Computed values

## Pd$_2$MgCa$_2$ (Immm)
SevenNet-0 (machine-learned potential) results
cell volume (Z = 2): 230.5 Å³

## NaHCl$_2$ (Pnnm)
r²SCAN results
unit-cell volume (Z = 2): 165.8 Å³

## Pd3Sn (P-6m2)
PET-OMAD-S (machine-learned potential) results
cell volume V (4 atoms): 66.33 Å³

## AuAg$_3$Ta$_6$ (Amm2)
r²SCAN results
unit cell volume: 350.5 Å³
number of formula units Z: 2

## AsSeF (P6$_3$mc)
PET-MAD-S 1.6 (machine-learned potential) results
volume of the unit cell: 120.0 Å³
number of atoms in the cell: 6

## NpCdLi$_2$F$_8$ (I-4)
r2SCAN+U results
unit cell volume: 293.3 Å³
number of formula units Z: 2
volume per atom: 12.22 Å³

## MoPt (Pmma)
SevenNet-0 (machine-learned potential) results
unit cell volume (4 atoms): 61.93 Å³

## ZrAg2In (P4mm)
SCAN results
unit cell volume (Z = 1): 77.62 Å³

## Sc3AlO6 (Cmc21)
GGA-PBE results
unit-cell volume (Z = 4): 444.8 Å³

## SnBeSb$_2$ (I-42d)
rev-vdW-DF2 results
cell volume V (Z = 4): 453.5 Å³
volume per atom: 28.34 Å³

## RhIr (P4/mmm)
BLYP results
volume of the conventional unit cell: 30.00 Å³
number of formula units Z: 1

## monoclinic Co$_2$NiSe$_4$
r²SCAN results
volume of the conventional unit cell: 228.7 Å³
number of formula units Z: 2

## AlGa$_2$As$_3$ (Cm)
GGA-PBEsol results
volume of the unit cell (Z = 4): 547.1 Å³

## TiNbCN (P-6m2)
r²SCAN results
conventional cell volume (Z = 2): 86.55 Å³
volume per atom: 10.82 Å³

## GaPtSe (P2$_1$3)
r2SCAN+rVV10 results
unit-cell volume: 223.9 Å³
number of formula units Z: 4
volume per atom: 18.66 Å³

## InZrSeS (R3m)
r2SCAN+SOC results
unit cell volume (hexagonal axes, 12 atoms): 295.8 Å³